MgSc₂S₄ (Fd3̄m, No. 227) by r²SCAN, quasi-harmonic to first order, at constant pressure, with the electrons' part, if any => heat capacity at constant pressure at 300 K (r2SCAN) 156.8 J/(mol K)
Mn₂FeGeC (C2/m, No. 12) by r2SCAN => energy above the hull (EAH) 69 meV atom⁻¹, E_coh per atom 4.57 eV atom⁻¹, density of states at the Fermi level 0.38 per eV per atom, bare Sommerfeld coefficient 4.45 mJ/(mol K²), volumetric mass density 6.78 g/cm^3
Mn24Ru5 (C2) by r2SCAN => energy above the hull (EAH) 80 meV atom⁻¹, E_coh per atom 3.78 eV atom⁻¹, density of states at the Fermi level 0.57 per eV per atom, bare Sommerfeld coefficient 38.9 mJ/(mol K²), volumetric mass density 7.63 g/cm^3
Zr6Co2Ir (Immm) by r2SCAN => energy above the hull (EAH) 51 meV atom⁻¹, E_coh per atom 5.98 eV atom⁻¹, density of states at the Fermi level 0.87 per eV per atom, bare Sommerfeld coefficient 18.54 mJ/(mol K²), volumetric mass density 8.34 g/cm^3, ΔE_f with SOC -0.347 eV atom⁻¹
Ti₈CoCu₃ (P4/mmm, No. 123) by r2SCAN => energy above the hull (EAH) 6 meV atom⁻¹, E_coh per atom 4.64 eV atom⁻¹, density of states at the Fermi level 0.54 per eV per atom, bare Sommerfeld coefficient 15.1 mJ/(mol K²), volumetric mass density 5.83 g/cm^3
HfCoNiPt (Pmmm, No. 47) by r2SCAN => energy above the hull (EAH) 66 meV atom⁻¹, E_coh per atom 5.97 eV atom⁻¹, density of states at the Fermi level 0.31 per eV per atom, bare Sommerfeld coefficient 2.92 mJ/(mol K²), volumetric mass density 14.74 g/cm^3, ΔE_f with SOC -0.615 eV atom⁻¹
CoIr (Pnma, No. 62) by r2SCAN => energy above the hull (EAH) 49 meV atom⁻¹, E_coh per atom 5.88 eV atom⁻¹, density of states at the Fermi level 1.09 per eV per atom, bare Sommerfeld coefficient 5.14 mJ/(mol K²), volumetric mass density 16.51 g/cm^3, ΔE_f with SOC 0.039 eV atom⁻¹
PtGa3 (Cmcm) by r2SCAN => energy above the hull (EAH) 30 meV atom⁻¹, E_coh per atom 4.00 eV atom⁻¹, density of states at the Fermi level 0.24 per eV per atom, bare Sommerfeld coefficient 2.28 mJ/(mol K²), volumetric mass density 10.07 g/cm^3, ΔE_f with SOC -0.435 eV atom⁻¹
Pt₅InSi (P4/mmm, No. 123) by r2SCAN => entropy of lattice vibrations at 50 K 37.8 J/(mol K), entropy of lattice vibrations at 100 K 107.1 J/(mol K), entropy of lattice vibrations at 200 K 205.1 J/(mol K), entropy of lattice vibrations at 298 K 269.5 J/(mol K), entropy of lattice vibrations at 600 K 388.5 J/(mol K), entropy of lattice vibrations at 1000 K 476.7 J/(mol K)
BaGe₂Te₄ (I4/m, No. 87) by r²SCAN+rVV10 => energy above the hull (EAH) 123 meV atom⁻¹, E_coh per atom 3.47 eV atom⁻¹, density of states at the Fermi level 0.26 per eV per atom, bare Sommerfeld coefficient 4.20 mJ/(mol K²), volumetric mass density 5.45 g/cm^3, ΔE_f with SOC -0.552 eV atom⁻¹
La₃Rh₂Ag₂Si₄ (Immm, No. 71) by r2SCAN => energy above the hull (EAH) 22 meV atom⁻¹, E_coh per atom 5.11 eV atom⁻¹, density of states at the Fermi level 0.59 per eV per atom, bare Sommerfeld coefficient 15.2 mJ/(mol K²), volumetric mass density 6.96 g/cm^3
Mn₂N (P6₃/mmc, No. 194), (0001) plane strained biaxially by +3.6%, remaining dimensions unchanged by PBEsol+DMFT => γ 11.400 mJ/(mol K²)